| crystal | symmetry | method | result |
|---|---|---|---|
| Ag$_3$SbSe$_2$S$_2$ | C2 | r²SCAN+rVV10 | energy above hull 42 meV/atom; cohesive energy 3.12 eV/atom; density 5.70 g/cm³; formation energy with spin-orbit coupling -0.137 eV/atom |
| AcMgON | Pca2$_1$ | DFT-r2SCAN | energy above hull 65 meV/atom; cohesive energy 5.28 eV/atom; density 7.03 g/cm³; formation energy with spin-orbit coupling -2.067 eV/atom |
| LiNpMo2O8 | C2 | DFT-r2SCAN | energy above hull 34 meV/atom; cohesive energy 5.86 eV/atom; density 5.99 g/cm³; formation energy with spin-orbit coupling -2.514 eV/atom |
| C$_4$H$_4$O$_2$N$_2$ | P$\bar{1}$ | r²SCAN+rVV10 | energy above hull 251 meV/atom; cohesive energy 4.95 eV/atom; density 1.74 g/cm³ |